When Co4Zn9 in I-43m is calculated with PBEsol, quasi-harmonic to first order, at constant pressure, with the electrons' part, if any, the C_p at 300 K (PBEsol) is 318 J/(mol K).
We ran PBEsol+DMFT on monoclinic AgNi2Sb4 in C2/m and found that its Sommerfeld parameter γ is 5.719 mJ/(mol K²).
We ran PBEsol+DMFT on monoclinic AgCu2O4 in P2/m and found that its Sommerfeld parameter γ is 9.065 mJ/(mol K²).
When 56SiO2·39MgO·5TiO2 glass is calculated with r²SCAN+rVV10 (remark: a learned potential made the glass), the S_vib at T = 300 K is 1.78 k_B per atom and the phonon zero-point energy is 93.0 meV atom⁻¹.
When fcc iron (Fe) (-1% uniaxial deformation along [110]) is calculated with PBEsol+DMFT, the Sommerfeld parameter γ is 23.64 mJ/(mol K²). As measured, unstrained Fe (phase not stated) has a Sommerfeld coefficient of 5 mJ/(mol K²) (1 to 20 K).
When tetragonal In4RhSc5 in P4/mmm is calculated with r2SCAN, the E_above_hull is 13 meV atom⁻¹, the atomization energy per atom is 4.17 eV/atom, the electronic DOS g(E_F) is 0.52 per eV per atom, the band-structure Sommerfeld coefficient γ_band is 12.3 mJ/(mol K²) and the ρ_calc is 6.17 g/cm3.
We ran r²SCAN+rVV10 on rhombohedral N2O2Pt in R-3m and found that its heat capacity C_v at 50 K is 26.5 J/(mol K), its heat capacity C_v at 100 K is 50.0 J/(mol K), its heat capacity C_v at 200 K is 76.5 J/(mol K), its heat capacity C_v at 298 K is 92.5 J/(mol K), its heat capacity C_v at 600 K is 110.0 J/(mol K) and its heat capacity C_v at 1000 K is 117.0 J/(mol K).
When Rh3Al16 in Ccce is calculated with r2SCAN, the E_above_hull is 3 meV atom⁻¹, the atomization energy per atom is 4.33 eV/atom, the electronic DOS g(E_F) is 0.20 per eV per atom, the band-structure Sommerfeld coefficient γ_band is 9.1 mJ/(mol K²) and the ρ_calc is 3.94 g/cm3.
We ran r2SCAN on CaLu2O4 in Pnma and found that its S_vib(50 K) is 11.9 J/(mol K), its S_vib(100 K) is 43.4 J/(mol K), its S_vib(200 K) is 108.5 J/(mol K), its S_vib(298 K) is 161.0 J/(mol K), its S_vib(600 K) is 270.9 J/(mol K) and its S_vib(1000 K) is 357.0 J/(mol K).
We ran r2SCAN on CsOH in Pnma and found that its S_vib(50 K) is 19.2 J/(mol K), its S_vib(100 K) is 42.6 J/(mol K), its S_vib(200 K) is 73.5 J/(mol K), its S_vib(298 K) is 94.2 J/(mol K), its S_vib(600 K) is 135.3 J/(mol K) and its S_vib(1000 K) is 168.0 J/(mol K). As measured, CsOH (α) has a standard entropy of 98.7 J/(mol K) (298 K).
When tetragonal dimolybdenum nitride (Mo2N) (+1.6% uniaxial deformation along [110]) is calculated with PBEsol+DMFT, the Sommerfeld parameter γ is 6.015 mJ/(mol K²).
We ran r2SCAN on tetragonal AuLa2Rh4Sb3 in P-4m2 and found that its E_above_hull is 12 meV atom⁻¹, its atomization energy per atom is 4.92 eV/atom, its electronic DOS g(E_F) is 0.47 per eV per atom, its band-structure Sommerfeld coefficient γ_band is 11.0 mJ/(mol K²), its ρ_calc is 9.75 g/cm3 and its formation energy with SOC is -0.850 eV/atom.
We ran r2SCAN on monoclinic Ni5Sb2 in C2/m and found that its E_above_hull is 21 meV atom⁻¹, its atomization energy per atom is 4.18 eV/atom, its electronic DOS g(E_F) is 0.73 per eV per atom, its band-structure Sommerfeld coefficient γ_band is 12.04 mJ/(mol K²), its ρ_calc is 9.58 g/cm3 and its formation energy with SOC is -0.121 eV/atom. When Ni5Sb2 (β') is measured, the formation enthalpy is -153 kJ/mol, or -0.226 eV/atom.
We ran r²SCAN+rVV10 on Y4SiAsTe2 in P2/m and found that its E_above_hull is 0.0 meV atom⁻¹, its atomization energy per atom is 5.35 eV/atom, its electronic DOS g(E_F) is 0.27 per eV per atom, its band-structure Sommerfeld coefficient γ_band is 5.04 mJ/(mol K²), its ρ_calc is 5.50 g/cm3 and its formation energy with SOC is -1.563 eV/atom.
We ran r²SCAN+rVV10 on Cs2PuO2Cl4 in C2/m and found that its S_vib(50 K) is 75.6 J/(mol K), its S_vib(100 K) is 163.8 J/(mol K), its S_vib(200 K) is 284.4 J/(mol K), its S_vib(298 K) is 362.7 J/(mol K), its S_vib(600 K) is 510.3 J/(mol K) and its S_vib(1000 K) is 622.8 J/(mol K).
We ran r2SCAN on orthorhombic BiCaPd3 in Imma and found that its E_above_hull is 75 meV atom⁻¹, its atomization energy per atom is 3.82 eV/atom, its electronic DOS g(E_F) is 0.33 per eV per atom, its band-structure Sommerfeld coefficient γ_band is 3.95 mJ/(mol K²), its ρ_calc is 9.21 g/cm3 and its formation energy with SOC is -0.460 eV/atom.
When cubic Fe3Nb in Pm-3m is calculated with PBEsol+DMFT, the Sommerfeld parameter γ is 36.708 mJ/(mol K²).
When tetragonal In2LaSc in P4/mmm is calculated with r2SCAN, the E_above_hull is 29 meV atom⁻¹, the atomization energy per atom is 3.77 eV/atom, the electronic DOS g(E_F) is 0.59 per eV per atom, the band-structure Sommerfeld coefficient γ_band is 5.52 mJ/(mol K²) and the ρ_calc is 6.49 g/cm3.
We ran PBEsol on rhombohedral B2PSb in R3m and found that its 298.15 K entropy is 61.92 J/(mol K).
When stannite Cu2GeHgTe4 in I-42m is calculated with PET-OMAD-S (machine-learned potential), the min. optical phonon freq. at Γ (imag. as negative) is 31.78 cm⁻¹, the linear CTE α_avg (300 K) is 6.441 10⁻⁶/K, the mean Gruneisen parameter ⟨γ⟩ (300 K) is 0.698, the Cp (300 K) is 193.92 J/(mol K) and the 298.15 K entropy is 357.76 J/(mol K).
We ran r²SCAN+rVV10 on tetragonal LaRhSb2 in P4/nmm and found that its E_above_hull is 77 meV atom⁻¹, its atomization energy per atom is 4.87 eV/atom, its electronic DOS g(E_F) is 0.60 per eV per atom, its band-structure Sommerfeld coefficient γ_band is 5.72 mJ/(mol K²), its ρ_calc is 8.05 g/cm3 and its formation energy with SOC is -0.958 eV/atom.
We ran r2SCAN on GeIrS in P21/c and found that its S_vib(50 K) is 4.8 J/(mol K), its S_vib(100 K) is 20.4 J/(mol K), its S_vib(200 K) is 53.7 J/(mol K), its S_vib(298 K) is 78.9 J/(mol K), its S_vib(600 K) is 128.1 J/(mol K) and its S_vib(1000 K) is 165.6 J/(mol K).
We ran r²SCAN, harmonic, at constant volume on CaFe2O4-type strontium yttrium oxide (SrY2O4) (element: Sr) and found that its r2SCAN harmonic phonon heat capacity at 298 K is 145.6 J/(mol K).
We ran r2SCAN on rhombohedral Li8O6Pt in R-3 and found that its S_vib(50 K) is 6 J/(mol K), its S_vib(100 K) is 33 J/(mol K), its S_vib(200 K) is 120 J/(mol K), its S_vib(298 K) is 212 J/(mol K), its S_vib(600 K) is 428 J/(mol K) and its S_vib(1000 K) is 608 J/(mol K).